First-principles data

crystal & space group & system & theory & change of the net moment by a vacancy [μB] \\
\hline
Pd$_8$In$_2$Te & P4/mmm, #123 & Vac$_{\mathrm{In}}^{×}$ defect & DFT-r2SCAN & 0.00 \\
TlScW2O8 & P2/c & neutral Tl vacancy & DFT-r2SCAN & 0.00 \\
TaNiGe & Pnma, #62 & Vac$_{\mathrm{Ta}}^{×}$ defect & DFT-r2SCAN & 0.00 \\
InHf3N2 & P63/mmc & neutral In vacancy & DFT-r2SCAN & 0.00 \\
Sr$_4$MgFe$_3$O$_{12}$ & Im$\bar{3}$m, #229 & Vac$_{\mathrm{O}}^{×}$ defect & DFT-r2SCAN & 0.78 \\
ordered AlAs$_{0.0625}$P$_{0.9375}$ & P2/m, #10 & Vac$_{\mathrm{Al}}^{×}$ defect & DFT-r2SCAN & 0.99 \\
Pa2CuAu3 & P6/mmm & neutral Cu vacancy & DFT-r2SCAN & 0.08 \\
CaGdO$_2$ & R$\bar{3}$m, #166 & Vac$_{\mathrm{O}}^{×}$ defect & DFT-r2SCAN & 0.49 \\